Within r²SCAN with HSE06 band edges, C on O's site in Cu2WO4 [P-1] (site 2i at 0.13 0.66 0.6) is found to have a (-/2-) charge transition level above the VBM of 1.74 eV and a (-/2-) charge transition level below the CBM of 0.60 eV.
Within r²SCAN with HSE06 band edges, Si vacancy in petedunnite (CaZnSi2O6) [C2/c] is found to have a (3-/4-) charge transition level above the VBM of 5.14 eV and a (3-/4-) charge transition level below the CBM of 1.03 eV.